Simulation summary

We ran r2SCAN+rVV10 on Ga6InSe10 (space group R32) and found that its volumetric mass density is 4.99 g/cc, its E_hull (compound itself excluded from the hull) is 11 meV per atom and its atomization energy per atom is 3.48 eV/atom.
We ran r²SCAN on Al4Co3Fe (space group Im-3m) and found that its volumetric mass density is 6.26 g/cc, its E_hull (compound itself excluded from the hull) is 16 meV per atom, its atomization energy per atom is 4.60 eV/atom and its Fermi-level density of states is 0.25 per eV per atom.
When AlFeNa2O4 (space group Pc) is calculated with r2SCAN+U, the volumetric mass density is 3.08 g/cc and the E_hull (compound itself excluded from the hull) is 28 meV per atom.
We ran r2SCAN+rVV10 on amorphous Se-Sb (35 at.% Sb, balance Se) (remark: a learned potential made the glass) and found that its gravimetric density is 5.133 g/cc and its ΔE_f is -0.145 eV/atom.